Calculated properties

According to r2SCAN+DMFT at 600 K with a fixed double counting, RbMn2Te4 in P2/m, No. 10 (remark: sensitive to the assumed scattering) has a paramagnetic-state power factor at 600 K from dynamical mean-field theory of 0.3 μW/(cm K²).